1. CeMgS5Sr2 (Cmc2_1, no. 36): r2SCAN shifted to the HSE06 gap static index of refraction (electronic only) 2.36, electronic dielectric constant 5.55, n(589 nm) 2.61, optical birefringence (λ → ∞) 0.116, optical anisotropy Δn (589 nm) 0.185, direct-transition absorption onset at α = 1 × 10⁴ cm⁻¹ 2.35 eV
2. LiLuPdSi (F-43m): r2SCAN shifted to the HSE06 gap static index of refraction (electronic only) 4.28, electronic dielectric constant 18.3, n(589 nm) 4.33, direct-transition absorption onset at α = 1 × 10⁴ cm⁻¹ 1.20 eV, calculated offset of the absorption onset above the band gap 0.51 eV, direct-transition absorption onset at α = 10 × 10⁴ cm⁻¹ 1.22 eV
3. In3LaTe6Y2 (C2/m, no. 12): r2SCAN+rVV10 shifted to the HSE06 gap static index of refraction (electronic only) 3.16, electronic dielectric constant 9.98, n(589 nm) 3.85, optical birefringence (λ → ∞) 0.171, optical anisotropy Δn (589 nm) 0.436, direct-transition absorption onset at α = 1 × 10⁴ cm⁻¹ 1.84 eV
4. Sr2FeF7 (P21/c): r2SCAN+U shifted to the HSE06 gap static index of refraction (electronic only) 1.54, electronic dielectric constant 2.39, n(589 nm) 1.56, optical birefringence (λ → ∞) 0.009, optical anisotropy Δn (589 nm) 0.010, Vd 57